First-principles data

| Formula | Symmetry | Case | Theory | Result |
|---|---|---|---|---|
| Zr2CN | R-3m | - | LDA | density of states N(E) averaged over approximately E_F ± 0.2 eV 0.251 states/eV per atom; Fermi velocity averaged over the Fermi surface 8.263 10⁵ m/s |
| AcHfPS2 | Pnma | - | rev-vdW-DF2 | total magnetic moment per atom 0.00 μB per atom |
| apatite-type Pb3Y2Si3O12 | - | - | r2SCAN | cell volume per atom 14.0 Å³ per atom |
| V2GaC | R-3m | - | RPA@r2SCAN | formation enthalpy -0.48 eV per atom |
| BaAu4In6 | P-6m2 | neutral H_i center, 33-atom host supercell | SOGGA | density of states N(E) averaged over approximately E_F ± 0.4 eV 0.364 states/eV per atom |
| Ga3AsBi2 | P4/mmm | - | r2SCAN | density of states N(E) averaged over approximately E_F ± 0.2 eV 0.426 states/eV per atom |
| SrMg4Sn2 | P4_2/mnm | - | Eliashberg theory (on r2SCAN's linear response, with PBEsol's spin-orbit correction) | r2SCAN electronic specific heat coefficient γ, including any spin-orbit correction 10.25 mJ/(mol K²); anisotropic Eliashberg T_c (r2SCAN, with any spin-orbit correction) 1.1 K; λ_e-ph 0.51; isotropic Eliashberg T_c 1.0 K; clean-limit London penetration depth (r2SCAN, with any spin-orbit correction) 86 nm; r2SCAN superconducting coherence length in the clean limit, including any spin-orbit correction 401 nm |
| ZrRhGa | P63/mmc | - | r2SCAN | unscreened Drude plasma frequency ħω_p 4.77 eV; lowest unscreened intraband plasma energy over electric-field directions 4.18 eV; lowest plasmon energy 16.67 eV; negative of the ratio of the real to the imaginary part of the permittivity at 633 nm 0.09; solar absorptance of an opaque sample 40 %; T_lum (film thickness 10 nm) 27 % |
| Ca2Cu15Al2 | R-3m | - | r2SCAN | interband part of Im ε(ω) at a photon energy of 0.5 eV 159; interband part of Im ε(ω) at a photon energy of 0.75 eV 65; interband part of Im ε(ω) at a photon energy of 1 eV 35; interband part of Im ε(ω) at a photon energy of 1.25 eV 21; interband part of Im ε(ω) at a photon energy of 1.5 eV 12; interband part of Im ε(ω) at a photon energy of 2 eV 10 |
| Ca2MgO3 | P-3m1 | - | r2SCAN | average second-order on-site IFC of Ca atoms 177 N/m; average second-order on-site IFC of Mg atoms 120 N/m; average second-order on-site IFC of O atoms 140 N/m |
| Ba2Pd6AlP | R-3m | - | r2SCAN | intraband plasma frequency 0.57 eV; rms Fermi velocity ⟨v_F²⟩^(1/2) 1.87 ×10⁵ m/s; electrical resistivity times electron MFP 355 ×10⁻¹⁶ Ω m²; ω_p,min 0.42 eV; maximum plasma energy ħω_p 0.63 eV; product of resistivity and electron mean free path along the most favourable axis 297 ×10⁻¹⁶ Ω m² |
| Y5Bi4As | I4/mmm | - | r2SCAN+rVV10 | shear modulus of elasticity 39.7 GPa; Young's modulus of elasticity 98.4 GPa; lateral contraction ratio ν 0.24; density 7.55 g cm⁻³; bulk modulus B 63.2 GPa; universal anisotropy factor A_U 1.0 |